r2SCAN meta-GGA predicts that Hf2TiZnN (P4/mmm) has a Hf 5d electron count per atom (filled states) of 3.1, a Hf 5d-band center vs. EF (occupied states) of -2.46 eV, a Ti 3d electron count per atom (filled states) of 2.8, a Ti 3d-band center vs. EF (occupied states) of -1.97 eV, a Zn 3d electron count per atom (filled states) of 9.9 and a Zn 3d-band center vs. EF (occupied states) of -7.26 eV.